DFT results

Task: estimate the r²SCAN+D4 result for Ag2BrCl3 [Pm].
Answer: volume of the conventional unit cell 149.7 Å³ and number of formula units Z 1

Task: estimate the LDA result for NaSr2Cd2Bi4 [C2/m].
Answer: volume of the unit cell 528.3 Å³, number of formula units Z 2 and volume per atom 29.35 Å³

Task: estimate the r²SCAN result for AuGe4 [Ccce].
Answer: cell volume 380.3 Å³ and number of atoms in the cell 20

Task: estimate the MACE-MPA-0 (machine-learned potential) result for CrPt5 [Cmmm].
Answer: volume of the conventional unit cell (Z = 2) 182.2 Å³